According to r²SCAN+rVV10 shifted to the HSE06 gap, monoclinic Fr2Mg2Po3 (space group C2/m) has a refractive index at 589 nm for light polarized along b of 2.54, a n(589 nm) at 51° from c of 2.67 and a principal refractive index at 589 nm (18° from a) of 2.73.
According to r²SCAN shifted to the HSE06 gap, tetragonal Cd2Ge7O16 (space group P-4b2) has a RI at 589 nm (polarization ⊥ c) of 1.85 and a refractive index along the c axis at 589 nm of 1.84.